- Ba4Ge3S9Cl2 (space group P63): vdW-DF2 formation energy -1.54 eV per atom
- Na2Ni5Ge4O14 (space group P-1): PBE+U formation energy -1.72 eV per atom
- PbAl2SiO6 (space group C2/c): DFT (r2SCAN) formation energy -2.79 eV per atom
- InGa2Se4 (space group P-42m): PET-OMat-S (machine-learned potential) formation energy -0.49 eV per atom
- Pb5Se4Te (space group R3m): AM05 (remark: doubtful: it includes the strain energy of another functional's geometry) formation energy -0.33 eV per atom
- Sr2Ag4AuZn3 (space group P-4m2): DFT (r2SCAN) formation energy -0.24 eV per atom
- V5Cr4Ru (space group P4/mmm), no spin: DFT (r2SCAN) formation energy -0.08 eV per atom
- AgLiAl2Se4 (space group I-4): DFT-PBEsol formation energy -0.82 eV per atom
- CdMoN2 (space group P63mc): DFT-PBEsol formation energy -0.21 eV per atom
- CsAlO2 (space group Fd-3m): DFT (r2SCAN) formation energy -2.79 eV per atom
- AlxMn1−xSb (x = 0.733) (space group F-43m), random-alloy phase: r2SCAN+rVV10 formation energy -0.12 eV per atom
- SmPdSb2 (space group P4/nmm): DFT (r2SCAN) formation energy -0.92 eV per atom